DFT results

formula; symmetry; functional; unit cell volume [Å³]; number of formula units Z
Ca4ClF7; P-43m; PBEsol; 177.0; 1